Formula; Symmetry; Theory; Result
YPd4In2Al; R-3m; r²SCAN; "states at the Fermi level per eV per atom of its element (Y 4d) 0.60; states at the Fermi level per eV per atom of its element (Pd 4d) 0.21; states at the Fermi level per eV per atom of its element (In 5s) 0.080; states at the Fermi level per eV per atom of its element (In 5p) 0.43; states at the Fermi level per eV per atom of its element (Al 3p) 0.22"
tetragonal Ba2Au3Zn4Ga; P-4m2; r²SCAN; "states at the Fermi level per eV per atom of its element (Ba 5d) 0.78; states at the Fermi level per eV per atom of its element (Au 5d) 0.056; states at the Fermi level per eV per atom of its element (Zn 3d) 0.006; states at the Fermi level per eV per atom of its element (Ga 4s) 0.044; states at the Fermi level per eV per atom of its element (Ga 4p) 0.69"
hexagonal La3Co3Ag; P63/m; r²SCAN; "states at the Fermi level per eV per atom of its element (La 5d) 0.81; states at the Fermi level per eV per atom of its element (La 4f) 0.072; states at the Fermi level per eV per atom of its element (Co 3d) 0.81; states at the Fermi level per eV per atom of its element (Ag 4d) 0.032"
FePd5P; P4/mmm; r²SCAN; "states at the Fermi level per eV per atom of its element (Fe 3d) 0.72; states at the Fermi level per eV per atom of its element (Pd 4d) 0.12; states at the Fermi level per eV per atom of its element (P 3p) 0.19"
hexagonal Hf4GaC2S; P-6m2; r²SCAN; "states at the Fermi level per eV per atom of its element (Hf 5d) 0.31; states at the Fermi level per eV per atom of its element (Ga 4s) 0.020; states at the Fermi level per eV per atom of its element (Ga 4p) 0.12; states at the Fermi level per eV per atom of its element (C 2p) 0.025; states at the Fermi level per eV per atom of its element (S 3p) 0.021"
Sc5BS4; I4/m; r²SCAN; "states at the Fermi level per eV per atom of its element (Sc 3d) 0.51; states at the Fermi level per eV per atom of its element (B 2p) 0.11; states at the Fermi level per eV per atom of its element (S 3p) 0.045"
orthorhombic ScRhAl; Imma; r²SCAN; "states at the Fermi level per eV per atom of its element (Sc 3d) 0.79; states at the Fermi level per eV per atom of its element (Rh 4d) 0.46; states at the Fermi level per eV per atom of its element (Al 3p) 0.41"
Sc3Ru2Pd; P4/mmm; r²SCAN; "states at the Fermi level per eV per atom of its element (Sc 3d) 0.41; states at the Fermi level per eV per atom of its element (Ru 4d) 0.22; states at the Fermi level per eV per atom of its element (Pd 4d) 0.073"
orthorhombic TaVAl; Imma; r²SCAN; "states at the Fermi level per eV per atom of its element (Ta 5d) 0.78; states at the Fermi level per eV per atom of its element (V 3d) 0.83; states at the Fermi level per eV per atom of its element (Al 3p) 0.14"
Hf2NbPt; P4/mmm; r²SCAN; "states at the Fermi level per eV per atom of its element (Hf 5d) 0.67; states at the Fermi level per eV per atom of its element (Nb 4d) 1.14; states at the Fermi level per eV per atom of its element (Pt 5d) 0.18"
tetragonal MgRhPt2B; P4/mmm; r²SCAN; "states at the Fermi level per eV per atom of its element (Rh 4d) 0.16; states at the Fermi level per eV per atom of its element (Pt 5d) 0.060; states at the Fermi level per eV per atom of its element (B 2p) 0.008"
hexagonal Zr6NbBi2; P-62m; r²SCAN; "states at the Fermi level per eV per atom of its element (Zr 4d) 0.90; states at the Fermi level per eV per atom of its element (Nb 4d) 0.67; states at the Fermi level per eV per atom of its element (Bi 6s) 0.006; states at the Fermi level per eV per atom of its element (Bi 6p) 0.11"
orthorhombic VNiPd; Imm2; r²SCAN; "states at the Fermi level per eV per atom of its element (V 3d) 0.95; states at the Fermi level per eV per atom of its element (Ni 3d) 0.50; states at the Fermi level per eV per atom of its element (Pd 4d) 0.20"
tetragonal Ba2Rh3PtSn4; P-4m2; r²SCAN; "states at the Fermi level per eV per atom of its element (Ba 5d) 0.56; states at the Fermi level per eV per atom of its element (Rh 4d) 0.78; states at the Fermi level per eV per atom of its element (Pt 5d) 0.47; states at the Fermi level per eV per atom of its element (Sn 5s) 0.065; states at the Fermi level per eV per atom of its element (Sn 5p) 0.58"
Ca2Co5Ge4; Fmmm; r²SCAN; "states at the Fermi level per eV per atom of its element (Ca 3d) 0.22; states at the Fermi level per eV per atom of its element (Co 3d) 0.37; states at the Fermi level per eV per atom of its element (Ge 4s) 0.024; states at the Fermi level per eV per atom of its element (Ge 4p) 0.19"
YCu2Zn4; I4/mmm; r²SCAN; "states at the Fermi level per eV per atom of its element (Y 4d) 0.64; states at the Fermi level per eV per atom of its element (Cu 3d) 0.089; states at the Fermi level per eV per atom of its element (Zn 3d) 0.007"
cubic Cr3AlC; Pm-3m; r²SCAN; "states at the Fermi level per eV per atom of its element (Cr 3d) 0.62; states at the Fermi level per eV per atom of its element (Al 3p) 0.006; states at the Fermi level per eV per atom of its element (C 2p) 0.020"
orthorhombic MnRh2IrO8; Cmmm; r2SCAN+U; "states at the Fermi level per eV per atom of its element (Mn 3d) 0.078; states at the Fermi level per eV per atom of its element (Rh 4d) 0.68; states at the Fermi level per eV per atom of its element (Ir 5d) 0.60; states at the Fermi level per eV per atom of its element (O 2p) 0.23"
tetragonal ScMn2Ni9; P4/mmm; r²SCAN; "states at the Fermi level per eV per atom of its element (Sc 3d) 0.26; states at the Fermi level per eV per atom of its element (Mn 3d) 0.30; states at the Fermi level per eV per atom of its element (Ni 3d) 0.52"
BaYbCdP2; Cmc21; r2SCAN+rVV10; "states at the Fermi level per eV per atom of its element (Ba 5d) 0.013; states at the Fermi level per eV per atom of its element (Yb 5d) 0.011; states at the Fermi level per eV per atom of its element (Yb 4f) 0.94; states at the Fermi level per eV per atom of its element (Cd 4d) 0.001; states at the Fermi level per eV per atom of its element (P 3p) 0.009"
triclinic YbS2Cl2; P-1; r2SCAN+rVV10; "states at the Fermi level per eV per atom of its element (Yb 5d) 0.031; states at the Fermi level per eV per atom of its element (Yb 4f) 4.25; states at the Fermi level per eV per atom of its element (S 3p) 0.27; states at the Fermi level per eV per atom of its element (Cl 3p) 0.036"
cubic TiCo4Ga; F-43m; r²SCAN; "states at the Fermi level per eV per atom of its element (Ti 3d) 1.22; states at the Fermi level per eV per atom of its element (Co 3d) 1.36; states at the Fermi level per eV per atom of its element (Ga 4s) 0.033; states at the Fermi level per eV per atom of its element (Ga 4p) 0.84"
orthorhombic La6Ir4Ag; Cmcm; r²SCAN; "states at the Fermi level per eV per atom of its element (La 5d) 0.56; states at the Fermi level per eV per atom of its element (La 4f) 0.053; states at the Fermi level per eV per atom of its element (Ir 5d) 0.14; states at the Fermi level per eV per atom of its element (Ag 4d) 0.025"
tetragonal La4Bi2Te; I-42d; r2SCAN+rVV10; "states at the Fermi level per eV per atom of its element (La 5d) 1.38; states at the Fermi level per eV per atom of its element (La 4f) 0.13; states at the Fermi level per eV per atom of its element (Bi 6s) 0.008; states at the Fermi level per eV per atom of its element (Bi 6p) 0.17; states at the Fermi level per eV per atom of its element (Te 5s) 0.008; states at the Fermi level per eV per atom of its element (Te 5p) 0.095"
La2Ag3GaAl4; P-4m2; r²SCAN; "states at the Fermi level per eV per atom of its element (La 5d) 0.80; states at the Fermi level per eV per atom of its element (La 4f) 0.075; states at the Fermi level per eV per atom of its element (Ag 4d) 0.064; states at the Fermi level per eV per atom of its element (Ga 4s) 0.035; states at the Fermi level per eV per atom of its element (Ga 4p) 0.21; states at the Fermi level per eV per atom of its element (Al 3p) 0.33"
monoclinic Sr3Ca7Au4; C2/m; r²SCAN; "states at the Fermi level per eV per atom of its element (Sr 4d) 0.74; states at the Fermi level per eV per atom of its element (Ca 3d) 0.66; states at the Fermi level per eV per atom of its element (Au 5d) 0.036"
hexagonal LaYAl; P-6m2; r²SCAN; "states at the Fermi level per eV per atom of its element (La 5d) 1.06; states at the Fermi level per eV per atom of its element (La 4f) 0.14; states at the Fermi level per eV per atom of its element (Y 4d) 0.94; states at the Fermi level per eV per atom of its element (Al 3p) 0.48"
monoclinic RbFePuS3; P21/m; r2SCAN+rVV10; "states at the Fermi level per eV per atom of its element (Fe 3d) 0.46; states at the Fermi level per eV per atom of its element (Pu 6d) 0.040; states at the Fermi level per eV per atom of its element (Pu 5f) 0.095; states at the Fermi level per eV per atom of its element (S 3p) 0.022"
orthorhombic Cs3CdBr6; Cmc21; r2SCAN+rVV10; "states at the Fermi level per eV per atom of its element (Cd 4d) 0.00; states at the Fermi level per eV per atom of its element (Br 4p) 0.073"
monoclinic La2Mg3Cu2Al; Cm; r²SCAN; "states at the Fermi level per eV per atom of its element (La 5d) 1.33; states at the Fermi level per eV per atom of its element (La 4f) 0.11; states at the Fermi level per eV per atom of its element (Cu 3d) 0.067; states at the Fermi level per eV per atom of its element (Al 3p) 0.49"
cubic RuPt7; Fm-3m; r²SCAN; "states at the Fermi level per eV per atom of its element (Ru 4d) 1.36; states at the Fermi level per eV per atom of its element (Pt 5d) 1.44"
orthorhombic ErCoGe2; Cmcm; r²SCAN; "states at the Fermi level per eV per atom of its element (Er 5d) 0.42; states at the Fermi level per eV per atom of its element (Co 3d) 0.68; states at the Fermi level per eV per atom of its element (Ge 4s) 0.030; states at the Fermi level per eV per atom of its element (Ge 4p) 0.19"